First-principles data

1. corundum-type In2O3 (R-3c), interstitial Li, in the growth that favours it most: r²SCAN with HSE06 band edges charge-state +1 formation energy (E<sub>F</sub> at the VB maximum) -2.12 eV, charge-state 0 formation energy (E<sub>F</sub> at the VB maximum) 0.60 eV
2. thiospinel Ti<sub>2</sub>CuS<sub>4</sub> (Fd-3m, No. 227): r²SCAN majority-minus-minority spin polarisation of the current 47 %, smallest principal value of the plasma frequency tensor 2.31 eV, maximum plasma frequency over all directions 2.31 eV, ρ<sub>0λ</sub> 27.6 10⁻¹⁶ Ω m², ρ<sub>0λ</sub> along the optimal transport axis 27.6 10⁻¹⁶ Ω m², ρλ along the worst axis 27.6 10⁻¹⁶ Ω m²
3. Ba3AlSb2O9 (P-3m1): r²SCAN resistivity × MFP, worst axis 261 ×10⁻¹⁶ Ω m²
4. bismuth orthoborate (P2<sub>1</sub>/c, No. 14), (100)-oriented surface: r²SCAN surface formation energy 0.2 J m-2
5. amorphous Te<sub>44</sub>Ga<sub>30</sub>Se<sub>16</sub>Ge<sub>10</sub>: r²SCAN+rVV10 (remark: a learned potential made the glass; its conductivities tend to be high) Cahill minimum lattice thermal conductivity at 300 K 0.31 W m-1 K-1, Cahill–Pohl κ<sub>min</sub>(T → ∞) 0.32 W m-1 K-1, longitudinal wave velocity 2.65 km/s, shear wave velocity 1.48 km/s
6. CH3CeO7S (P41): r²SCAN+U average partial charge on cerium by Bader partitioning 2.36 e, average partial charge on hydrogen by Bader partitioning 0.46 e, average partial charge on carbon by Bader partitioning 1.69 e, average partial charge on sulfur by Bader partitioning 4.11 e, average partial charge on oxygen by Bader partitioning -1.36 e
7. AlTeS<sub>3</sub> (P2<sub>1</sub>/c, No. 14): r²SCAN+rVV10 shifted to the HSE06 gap calculated E<sub>onset</sub> − E<sub>g</sub> 0.02 eV, photon energy at which the direct absorption coefficient reaches 10 μm⁻¹ 0.78 eV, ideal solar cell efficiency η (thickness L = 0.5 μm, direct absorption) 24.6 %
8. Rh<sub>4</sub>GaLiO<sub>8</sub> (F-43m, No. 216): r²SCAN per-axis rms displacement of Li atoms from equilibrium at 0 K 0.082 Å, per-axis rms displacement of Ga atoms from equilibrium at 0 K 0.035 Å, per-axis rms displacement of Rh atoms from equilibrium at 0 K 0.029 Å, per-axis rms displacement of O atoms from equilibrium at 0 K 0.050 Å